DFT results

OsOCl2 (space group Immm); r2SCAN+rVV10; valence band DOS mass 4.8 mₑ; effective DOS Nv (T = 300 K) 2.6e+20 per cm³; energy offset ΔE to the next same-spin valence band 0.00 eV
SrCd₅Cl₁₂ (space group C2/m); r2SCAN+rVV10; valence band DOS mass 17 mₑ; effective DOS Nv (T = 300 K) 1.7e+21 per cm³; energy offset between the first and second valence bands 0.00 eV